Computed values

## Sc-Mn-Fe compound ScMnFe4 (F-43m, #216)
DFT-LDA results
magnetic moment per atom: 1.65 μB/atom

## ordered In1.5Ga3.5Sn (P2/m, #10)
r2SCAN meta-GGA results
EFG tensor eigenvalue Vzz for Sn: -3.70 ×10²¹ V/m²
Sn-site field-gradient asymmetry parameter: 0.37